compound & symmetry & case & method & remark & result \\
\hline
VRuIrGa & F-43m & - & r2SCAN meta-GGA & - & μ_V 1.03 μ_B; μ_Ru -0.10 μ_B \\
Fe$_{2}$Pt$_{5}$Ni$_{2}$Si & P4/mmm & - & HSE06 hybrid DFT & - & magnetization M 1.04 μB per atom \\
KRbSn2O3 & R-3m & - & HSE06 hybrid DFT & - & heat of formation -1.45 eV per atom \\
MgZn$_{2}$S$_{3}$ & I-4m2 & under +0.75% shear between [001] and [110] & r2SCAN meta-GGA & - & calculated direct band gap 3.044 eV \\
Y2Ru3IrGe4 & P-4m2 & - & r2SCAN meta-GGA & - & 11 component of the elastic stiffness tensor in Voigt notation 250 GPa; 12 component of the elastic stiffness tensor in Voigt notation 112 GPa; 13 component of the elastic stiffness tensor in Voigt notation 99.9 GPa; 33 component of the elastic stiffness tensor in Voigt notation 237 GPa; 44 component of the elastic stiffness tensor in Voigt notation 66.1 GPa; 66 component of the elastic stiffness tensor in Voigt notation 100 GPa \\
vanadium diboride (10-12) (P6/mmm)/Ca$_{4}$As$_{2}$O(001) (I4/mmm) interface & - & - & r2SCAN+rVV10 & this method failed a lab check: work of separation & interface separation energy 1.56 J m-2 \\
Ba$_{2}$Zr$_{7}$O$_{16}$ & R-3 & O self-interstitial & r2SCAN with HSE06 band edges & further charges may be stable & zero-phonon line energy E$_{ZPL}$ for capture of an electron by the defect with charge -1 3.13 eV; structural relaxation energy after a defect of charge -1 captures an electron 1.38 eV; mean phonon energy ħω for electron capture at q = -1 63 meV; lower bound to the Huang-Rhys S factor for electron capture at a centre in charge state -1 21.9; classical barrier for nonradiative electron capture in the -1 charge state 0.55 eV; free-to-bound emission peak (radiative electron capture, initial q = -1) 1.75 eV \\
Ba$_{3}$TaAs$_{3}$O & Pnma & Sn dopant on an As site & the study of a defect (r2SCAN+rVV10, along one configuration coordinate) & - & full width at half-maximum (FWHM) of the defect-related PL band at room temperature 0.25 eV; defect Huang-Rhys factor S 8.4 \\
yttrium(0001)/single-layer bismuth oxyiodide contact & - & - & r2SCAN+rVV10 with HSE06 band edges & the sheet didn't stay whole; this method failed a lab check: a barrier's change between two contacts, against spectra & p-type Schottky barrier height 2.77 eV \\
Mg$_{0.6875}$Hg$_{0.3125}$Se–InP$_{0.375}$As$_{0.625}$ heterointerface, pseudomorphic on InP(110) & - & - & HSE06 + spin-orbit coupling & - & valence-band offset (Mg0.6875Hg0.3125Se minus InP0.375As0.625) -0.999 eV; calculated bandgap of Mg0.6875Hg0.3125Se 1.898 eV; calculated bandgap of InP0.375As0.625 0.726 eV \\
tungsten carbide (10-10) (P-6m2)/PrHg(100) (Pm-3m) interface & - & - & r2SCAN+rVV10 & - & interface separation energy 3.59 J m-2; shortest distance across the interface 2.36 Å; ΔΦ (WC relative to PrHg) 2.38 eV \\
YNi$_{4}$CuSn$_{2}$ & R-3m & - & r2SCAN meta-GGA & - & average net Bader charge per Y atom 1.69 e; average net Bader charge per Ni atom -0.50 e; average net Bader charge per Cu atom 0.01 e; average net Bader charge per Sn atom 0.15 e \\
A-type dipraseodymium trioxide & P-3m1 & temp. 300 K & r2SCAN meta-GGA & - & phonon frequency at 50% of cumulative κ$_{lat}$ (grain size 100 nm) 90 cm-1; phonon frequency at 90% of cumulative κ$_{lat}$ (grain size 100 nm) 341 cm-1 \\
ordered In$_{0.25}$Ga$_{0.75}$As & Pmm2 & (010) in-plane biaxial strain of -1% & PET-OMAD-S (machine-learned potential) & - & lowest ω$_{opt}$(Γ) (< 0 if imaginary) 47.77 cm-1 \\
La$_{2}$TiTe & R-3m & cell parameters taken from La$_{2}$IrTe & PET-OMat-S (machine-learned potential) & - & lowest ω$_{opt}$(Γ) (< 0 if imaginary) 88.08 cm-1 \\
SbN2Se2 & C2/m & - & r2SCAN+rVV10 & - & real part of the relative permittivity at 633 nm 7.8; imaginary relative permittivity (2nk) at 633 nm 3.5 \\
barium cobalt arsenate (BaCo$_{2}$(AsO$_{4}$)$_{2}$) & R-3 & - & r2SCAN+U & - & calculated density 5.19 g/cm³; energy relative to competing phases -28 meV per atom \\
Sc$_{4}$CP$_{2}$ & Pbam & - & r2SCAN meta-GGA & - & elastic shear modulus 66.7 GPa; Young's modulus (Y) 165 GPa; Poisson ratio 0.24; calculated density 3.36 g/cm³; bulk modulus 106 GPa; A$_{U}$ 0.03 \\
ZnSe & F-43m & H migration by the interstitial mechanism, zinc-blende, charge +1 & HSE06 hybrid DFT & - & 3D migration energy barrier E$_{m}$ 0.55 eV \\
Co$_{4}$Al & I4/m & - & r2SCAN meta-GGA & - & real part of the relative permittivity at 633 nm -7.8; imaginary relative permittivity (2nk) at 633 nm 17 \\
Cr$_{2}$Rh$_{3}$ & I4/mmm & - & r2SCAN meta-GGA & - & calculated density 10.13 g/cm³; energy relative to competing phases 24 meV per atom; cohesive energy 4.79 eV per atom; density of states at the Fermi level 1.01 per eV per atom \\
KBeAcF6 & P21/m & - & r2SCAN shifted to the HSE06 gap & - & refractive index n for 589 nm light polarised nearly normal to the b–c plane 1.45; refractive index at 589 nm at 8° to the c axis 1.46; refractive index n$_{b}$ at 589 nm 1.46 \\
CaCu2AlS4 & I-42m & neutral Al vacancy, 32-atom cell & vdW-DF3-opt2 & - & near-Fermi-level density of states (DOS, window half-width ≈ 0.4 eV) 0.478 states/eV per atom \\
CaAlPaO$_{5}$ & C2/c & - & HSE06 hybrid DFT & - & calculated smallest valence-to-conduction band separation at the same k-point 5.45 eV; calculated E$_{gap}$ with SO coupling 5.19 eV; calculated spin-orbit-corrected direct band-gap energy 5.19 eV \\
Fr2TlCoF6 & Immm & - & r2SCAN+U & - & Fr-site V$_{zz}$ -1.90 ×10²¹ V/m²; asymmetry parameter of the electric field gradient at Fr 0.93; Tl-site V$_{zz}$ -1.98 ×10²¹ V/m²; asymmetry parameter of the electric field gradient at Tl 0.43; Co-site V$_{zz}$ 23.2 ×10²¹ V/m²; asymmetry parameter of the electric field gradient at Co 0.09 \\
Ag6SbF12 & R-3 & - & r2SCAN meta-GGA & - & worst-axis resistivity scaling figure of merit ρ$_{0}$ × λ 297 ×10⁻¹⁶ Ω m²; spin polarisation of the current -99 % \\
AgGa$_{3}$As$_{2}$Se$_{2}$ & P-4m2 & Hg dopant on an Ag site, 1 out of 4 & DFT-LDA & doubtful: it includes the strain energy of another functional's geometry & ΔE$_{sub}$ 0.25 eV \\
AgAlGe$_{2}$O$_{6}$ & C2/c & - & r2SCAN meta-GGA & - & highest polar LO phonon frequency 1035 cm-1 \\
Li5PSe4Cl2 & Cm & (010) surface & r2SCAN+rVV10 & - & VBM depth below vacuum 5.67 eV \\
Ag6GaSn & P4/mmm & - & r2SCAN meta-GGA & - & calculated band gap 0.00 eV \\
NaCrSi2O6 & C2/c & - & PBE+U & - & isotropic shear modulus 71.1 GPa; orientation-averaged Young's modulus 178 GPa; Poisson coefficient ν in the isotropic approximation 0.250; single-crystal elastic constant C11 202 GPa; single-crystal elastic constant C12 83.2 GPa; single-crystal elastic constant C13 53.2 GPa \\
LiPbPO4 & Pna21 & - & r2SCAN shifted to the HSE06 gap & - & n(0) 1.83; high-frequency dielectric constant 3.37; n(589 nm) 1.87; Δn(λ → ∞) 0.009; birefringence at 589 nm 0.011; Abbe number V$_{d}$ 37 \\